DFT results

AsGe2P3Zn2 (C2)
functional: DFT-r2SCAN
E above hull: 4 meV/atom
cohesive energy of the solid: 3.24 eV atom⁻¹
calculated density: 4.49 g/cc

Ga2Te2S (Cc)
functional: r²SCAN+rVV10
m*_h (2° off [10−1]): 0.82 m_0
hole effective mass along b: 0.92 m_0
hole eff. mass (21° from ab-plane normal): 1.2 m_0